First-principles data

* BaPbTi$_{2}$O$_{6}$ (space group P4mm, no. 99): MS2 (remark: doubtful) volume of the conventional unit cell (Z = 1) 123.9 Å³, volume per atom 12.39 Å³
* KNaZnP$_{2}$O$_{7}$ (space group P2$_{1}$/c, no. 14): r²SCAN volume of the conventional unit cell 676.3 Å³, number of atoms in the cell 48, volume per atom 14.09 Å³
* stannite Cu2CdSiTe4 (space group I-42m): PBEsol volume of the conventional unit cell (16 atoms) 436.3 Å³
* Ca$_{2}$TaO$_{4}$F (space group Pnma, no. 62): HSE06 volume of the conventional unit cell 472.3 Å³, number of atoms in the cell 32
* P$_{4}$O$_{7}$S (space group P1, no. 1): r²SCAN+rVV10 volume of the conventional unit cell (12 atoms) 178.7 Å³
* AlIn$_{3}$Se$_{4}$ (space group Pm$\bar{3}$m, no. 221): PBEsol volume of the conventional unit cell 188.1 Å³, number of formula units Z 1
* PtTaNbS$_{4}$Se$_{2}$ (space group Cm, no. 8): r²SCAN+D3(BJ) volume of the conventional unit cell (18 atoms) 363.3 Å³
* BiSb$_{2}$Se$_{3}$ (space group P$\bar{3}$m1, no. 164): r²SCAN+rVV10 volume of the conventional unit cell (12 atoms) 345.5 Å³
* UBiTe (space group P4/nmm): PBEsol volume of the conventional unit cell 168.3 Å³, number of formula units Z 2
* Na$_{3}$SrEu$_{2}$Sb$_{2}$As (space group Amm2, no. 38): r²SCAN+rVV10 volume of the conventional unit cell (18 atoms) 523.3 Å³
* CaInI3 (space group R3m): HSE06 volume of the conventional unit cell (hexagonal axes, Z = 3) 724.2 Å³, volume per atom 48.28 Å³
* RbBiTi$_{2}$O$_{6}$ (space group Amm2, no. 38): r²SCAN volume of the conventional unit cell (Z = 2) 273.6 Å³
* La$_{3}$Al$_{2}$Ga$_{2}$ (space group Immm, no. 71): HSE06 volume of the conventional unit cell (14 atoms) 383.0 Å³
* Ca$_{2}$ZnSn (space group Amm2, no. 38): PBE volume of the conventional unit cell 229.4 Å³, number of formula units Z 2, volume per atom 28.68 Å³
* Cr$_{2}$Fe (space group Fmmm, no. 69): SevenNet-0 (machine-learned potential) volume of the conventional unit cell (Z = 4) 137.3 Å³
* LiCuAl$_{2}$S$_{4}$ (space group I$\bar{4}$, no. 82): PBEsol volume of the conventional unit cell (16 atoms) 298.7 Å³